Computed values

With HSE06, we obtain for CrCu3 [Fm-3m] (remark: not the ground state) a total spin moment of 4.18 μB/formula unit.
Calculations on MoLa7Rb24Sb16O48 [P-3m1, #164] with r2SCAN (remark: the magnetic order is undecided) yield a net magnetic moment of 3.00 μB/formula unit.
Calculations on SnEu3SeTe3 [R3m, #160] with HISS (remark: another spin order may be lower) yield a net magnetic moment of 21.00 μB per formula unit.
With WC, we obtain for Pd2PtFeMn2 [P4mm, #99] (remark: not the ground state) a total magnetization of 11.71 μB per formula unit.
With r2SCAN+rVV10, we obtain for Bi3Se3S [P21/m] a magnetic moment per formula unit of 0.00 μB.
With r2SCAN, we obtain for Ta2HfSc6NaC6Cl6 [C2/m, #12] a total spin moment of 0.00 μB per formula unit.
Calculations on Bi4Pt3Nd3 [R3m, #160] with r2SCAN (remark: 4f moments left out; the magnetic order is undecided) yield a magnetic moment per formula unit of 0.71 μB.
With r2SCAN+rVV10+SOC, we obtain for 1T-manganese diselenide a magnetic moment of 3.04 μB/formula unit.
Calculations on Fe2NiZnC [P4/mmm] with r2SCAN (remark: another spin order may be lower) yield a total spin moment of 4.84 μB per formula unit.
With r2SCAN, we obtain for RhCu12Ga3 [Pmm2] a total magnetization per formula unit of 0.00 μ_B.
Calculations on MoScO4 [Pbcn, #60] with r2SCAN+U yield a magnetic moment per formula unit of 0.00 μB.
With r2SCAN+rVV10, we obtain for CaSnO2(OH)2 [Fdd2] a total spin moment of 0.00 μB/formula unit.
Calculations on ScCaTe2 [P63/mmc, #194] with r2SCAN+rVV10 (remark: the magnetic order is undecided) yield a total magnetic moment of 0.78 μB/formula unit.
Calculations on SnMn3 [I4/mmm, #139] with LDA (remark: another spin order may be lower) yield a magnetic moment of 0.90 μB per formula unit.
With r2SCAN, we obtain for Ga2Pd6Gd3 [Im-3m, #229] a magnetic moment of 22.42 μB/formula unit.
With r2SCAN, we obtain for Ti3Si [P63/mmc, #194] a total magnetization of 0.00 μB per formula unit.